Formula & Symmetry & Method & Result \\
\hline
RbMgRhCl6 & P312 & r2SCAN+rVV10 & field gradient Vzz (Rb) -4.43 ×10²¹ V/m²; field gradient's asymmetry (Rb) 0.00; quadrupole coupling size (Rb) 14.3 MHz; highest NQR line (Rb) 7.15 MHz; field gradient Vzz (Mg) 0.30 ×10²¹ V/m²; field gradient's asymmetry (Mg) 0.00 \\
PbCdSnS3 & P3m1 & PET-OMat-S (machine-learned potential) & elastic constant C44 24.31 GPa; Poisson's ratio (Hill average) 0.341; longitudinal speed of sound in a polycrystal 3.717 km/s; transverse speed of sound in a polycrystal 1.825 km/s; elastic Debye temperature 210.8 K \\
Ni₂RhInB & P4/mmm & r2SCAN meta-GGA & states at the Fermi level per eV per atom of its element (Ni 3d) 0.71; states at the Fermi level per eV per atom of its element (Rh 4d) 0.73; states at the Fermi level per eV per atom of its element (In 5s) 0.022; states at the Fermi level per eV per atom of its element (In 5p) 0.41; states at the Fermi level per eV per atom of its element (B 2p) 0.30 \\
Hf₂Ti₂N₃ & C2/m & DFT (PBEsol) & density 9.93 g/cm³; energy above competing phases 1 meV/atom; states at Fermi level 0.44 per eV per atom \\